First-principles data

When BaLaNiO4 (I4mm, tetragonal) is calculated with r²SCAN+U, the density of states at the Fermi energy is 0.12 per eV per atom. We ran r²SCAN+rVV10 on La2N (R-3m) and found that its density of states at the Fermi energy is 0.32 per eV per atom. When Sr2Pt7AlP3 (I-4m2, tetragonal) is calculated with r2SCAN, the density of states at the Fermi energy is 0.33 per eV per atom. We ran r2SCAN on Sr2Pt4AlSi3 (P-4m2) and found that its density of states at the Fermi energy is 0.51 per eV per atom. When MoCr4Ir (F-43m) is calculated with r2SCAN, the density of states at the Fermi energy is 0.91 per eV per atom. When Pd3Bi2S2 (C2/m, monoclinic) is calculated with r2SCAN, the density of states at the Fermi energy is 0.28 per eV per atom. We ran r²SCAN+rVV10 on Ba4GeSeBr2 (P2/m, monoclinic) and found that its density of states at the Fermi energy is 0.097 per eV per atom. When ZrTi2CuN (P4/mmm, tetragonal) is calculated with r2SCAN, the density of states at the Fermi energy is 0.50 per eV per atom. We ran r2SCAN on Dy5NiPb3 (P63/mcm) and found that its density of states at the Fermi energy is 0.75 per eV per atom. When La4YCu5 (P4/mmm, tetragonal) is calculated with r2SCAN, the density of states at the Fermi energy is 0.70 per eV per atom. We ran r2SCAN on Hf2AuIn (P4/mmm) and found that its density of states at the Fermi energy is 0.65 per eV per atom. We ran r2SCAN on Sr2Ag4Ga3Sn (P-4m2, tetragonal) and found that its density of states at the Fermi energy is 0.41 per eV per atom. We ran r2SCAN on ZnSn (P63/mmc, hexagonal) and found that its density of states at the Fermi energy is 0.37 per eV per atom. We ran r2SCAN on Ti2Ta4C3P3 (C2/c, monoclinic) and found that its density of states at the Fermi energy is 0.23 per eV per atom. We ran r2SCAN on MgRhCuIn (F-43m, cubic) and found that its density of states at the Fermi energy is 0.41 per eV per atom. When SrLa2Ir9 (R-3m, rhombohedral) is calculated with r2SCAN, the density of states at the Fermi energy is 0.77 per eV per atom. We ran r2SCAN on SmPdAs (P63mc, hexagonal) and found that its density of states at the Fermi energy is 0.23 per eV per atom. We ran r2SCAN on V15Ru (Pm-3m) and found that its density of states at the Fermi energy is 1.41 per eV per atom. When La2Au3Al4Si (P-4m2, tetragonal) is calculated with r2SCAN, the density of states at the Fermi energy is 0.35 per eV per atom. We ran r2SCAN on Hf8C4N3 (C2/m, monoclinic) and found that its density of states at the Fermi energy is 0.21 per eV per atom. We ran r2SCAN on ordered Zr0.5Ti0.5Mo7 (Cmmm, orthorhombic) and found that its density of states at the Fermi energy is 0.50 per eV per atom. When RbTi5Se8 (C2/m, monoclinic) is calculated with r2SCAN, the density of states at the Fermi energy is 0.40 per eV per atom. When Pd6Pt3Cu (P21/m) is calculated with r2SCAN, the density of states at the Fermi energy is 1.40 per eV per atom. We ran r2SCAN on YMg2Si2 (I4/mmm, tetragonal) and found that its density of states at the Fermi energy is 0.39 per eV per atom.